Simulation summary

r2SCAN meta-GGA predicts that amorphous Ni0.41Cu0.24Al0.23P0.12 alloy (remark: a learned potential made the glass) has an electronic DOS g(E_F) of 0.36 per eV per atom and a bare band specific-heat coefficient γ_b of 1.01 ×10⁻⁴ k_B/K per atom.